| crystal | space group | functional | small-sphere absorption in water over the 400–700 nm range [μm²/μm³] | small-sphere absorption in water over the 700–1350 nm range [μm²/μm³] |
|---|---|---|---|---|
| Li3NdBi2 | P-3m1, No. 164 | r2SCAN | 11 | 2.6 |
| Ta3NbGa2B2 | P3m1 | r2SCAN | 11 | 5.3 |
| Sr4NiGa3 | Pmm2, No. 25 | r2SCAN | 28 | 7.9 |
| MgCuZn11 | C2/m, No. 12 | r2SCAN | 7.5 | 2.0 |
| Ca2Ni2RhGe2 | Pmma, No. 51 | r2SCAN | 23 | 5.1 |
| W2SiP | P4mm, No. 99 | r2SCAN | 9.1 | 7.0 |
| Sc2ON | C2/c, No. 15 | r2SCAN | 53 | 4.3 |
| MgVRhIr | P4mm, No. 99 | r2SCAN | 11 | 4.5 |
| Sr2Au5Ga3 | P-4m2 | r2SCAN | 25 | 4.8 |
| ScIr4Zn8 | I4/mmm, No. 139 | r2SCAN | 21 | 6.9 |
| ordered Ba0.5Ca0.5Pt5 | Pmmm, No. 47 | r2SCAN | 15 | 4.1 |
| PtZn2Ga | P6_3/mmc, No. 194 | r2SCAN | 13 | 7.2 |
| Sr3Ni4Sn4 | Immm, No. 71 | r2SCAN | 30 | 7.4 |
| Ba2PdZn3Ga4 | P-4m2, No. 115 | r2SCAN | 20 | 5.1 |
| La4IrSe3 | Cmmm, No. 65 | r2SCAN+rVV10 | 9.1 | 12 |
| MnTe2 | R-3m | r2SCAN+rVV10 | 21 | 8.5 |
| Zr4Al2CN | P-3m1, No. 164 | r2SCAN | 15 | 5.9 |
| ScMn2Al4 | I4/mmm, No. 139 | r2SCAN | 15 | 6.3 |
| Pd2RhSe2 | Ibam | r2SCAN | 16 | 4.6 |
| Ba2Zn3In4Ga | P-4m2, No. 115 | r2SCAN | 15 | 6.5 |
| Yb2Pd3AuSi4 | P-4m2, No. 115 | r2SCAN | 28 | 5.6 |
| BaCu2In | R-3m, No. 166 | r2SCAN | 33 | 6.4 |
| Ca2MgBiN | P4/mmm, No. 123 | r2SCAN | 5.3 | 2.6 |
| NiPtO4 | I41md | r2SCAN+U | 17 | 13 |
| ScIrAl5 | P4/mmm, No. 123 | r2SCAN | 16 | 5.8 |
| TaNb4W4 | I4/mmm, No. 139 | r2SCAN | 12 | 4.4 |
| BaYPd4In2 | P-6m2 | r2SCAN | 29 | 5.0 |
| Sc2CuAl | P4/mmm | r2SCAN | 19 | 6.1 |
| ZrTaFe2 | P4/mmm | r2SCAN | 11 | 4.6 |
| Sr3Cu2In3 | C2/m, No. 12 | r2SCAN | 32 | 5.8 |
| TiNiAs | Pnma, No. 62 | r2SCAN | 13 | 4.7 |
| TaMo2Cr | F-43m, No. 216 | r2SCAN | 9.0 | 3.8 |